Calculated properties

PBEsol run on CoIr2Al3 (P-3m1) finished: conventional cell volume (Z = 1) = 76.70 Å³
r2SCAN+rVV10 run on ilmenite-type CaSnO3 finished: volume of the conventional unit cell (hexagonal axes, Z = 6) = 397.5 Å³, volume per atom = 13.25 Å³
vdW-DF3-opt1 run on orthorhombic Ti2Co2Cu (Immm) finished: unit cell volume (10 atoms) = 128.9 Å³, volume per atom = 12.89 Å³
r²SCAN run on Zn3GaO4 (I-42m) finished: unit cell volume (Z = 2) = 194.7 Å³